r2SCAN+U+rVV10 run on CaAgCoCl5 [C2/c] finished: volume of the conventional unit cell (32 atoms) = 823.0 Å³
r2SCANh run on rhombohedral YInTe2 [R-3m] finished: unit cell volume (hexagonal axes, 12 atoms) = 410.2 Å³
PBEsol run on tetragonal CsMgP [P4/nmm] finished: unit cell volume (Z = 2) = 168.3 Å³
SevenNet-0 (machine-learned potential) run on trigonal Zr3CN2 [P-3m1] finished: unit cell volume = 75.61 Å³, number of atoms in the cell = 6
rigid-ion Morse (force field) run on akimotoite (magnesium metasilicate) finished: cell volume V (hexagonal axes, Z = 6) = 277.7 Å³
r2SCAN+rVV10 run on cubic Cs2Pr6MgBr20 [Fm-3m] finished: volume of the unit cell = 3611 Å³, number of atoms in the cell = 116, volume per atom = 31.13 Å³
r2SCAN run on orthorhombic Ca3Pt3Ga8 [Immm] finished: cell volume = 523.0 Å³, number of atoms in the cell = 28
r2SCAN run on rhombohedral Mg2SeS [R-3m] finished: conventional cell volume (hexagonal axes, 12 atoms) = 228.4 Å³
r2SCAN+D4 run on monoclinic GeNbTe6 [C2/m] finished: unit cell volume (Z = 4) = 946.6 Å³
r2SCAN run on trigonal PbHg2SSe2 [P3m1] finished: unit-cell volume = 147.1 Å³, number of formula units Z = 1
PBEsol run on rhombohedral Mg3Hg2O5 [R-3m] finished: volume of the unit cell (hexagonal axes) = 338.4 Å³, number of atoms in the cell = 30
r2SCAN run on LuYTi4Si2 [Amm2] finished: unit cell volume = 310.4 Å³, number of atoms in the cell = 16, volume per atom = 19.40 Å³
r2SCAN run on orthorhombic Ni5PdP2 [Immm] finished: cell volume V = 186.2 Å³, number of formula units Z = 2
r2SCAN run on cubic metallic lithium [Fm-3m] finished: unit-cell volume (4 atoms) = 84.07 Å³, volume per atom = 21.02 Å³
PBEsol run on orthorhombic Sn3SiO8 [Immm] finished: conventional cell volume = 264.8 Å³, number of formula units Z = 2
r2SCAN run on orthorhombic Sr2Au5Ga4 [Fmmm] finished: volume of the conventional unit cell = 958.8 Å³, number of formula units Z = 4
r2SCAN run on tetragonal Tc2CuIn8 [P4/mmm] finished: conventional cell volume (11 atoms) = 250.4 Å³
HSE06 run on tetragonal diiron phosphide [I4/mcm] (remark: doubtful) finished: conventional cell volume = 151.6 Å³, number of atoms in the cell = 12
r2SCAN run on orthorhombic KLiBr2 [Cmc2_1] finished: cell volume V = 470.6 Å³, number of atoms in the cell = 16, volume per atom = 29.41 Å³
r2SCAN+rVV10 run on rhombohedral Y3Ge2 [R-3m] finished: unit cell volume (hexagonal axes) = 450.9 Å³, number of formula units Z = 3
LDA run on orthorhombic TlO4Br [Pnma] finished: conventional cell volume (Z = 4) = 380.1 Å³, volume per atom = 15.84 Å³
rVV10 run on Pb2GeBr6 [C2/m] finished: cell volume = 603.9 Å³, number of formula units Z = 2
PBE run on monoclinic Ta5NbN6 [Cm] finished: cell volume (Z = 2) = 277.2 Å³
r2SCAN run on monoclinic Na2Li2PaSe4 [C2/m] finished: cell volume V = 442.4 Å³, number of formula units Z = 2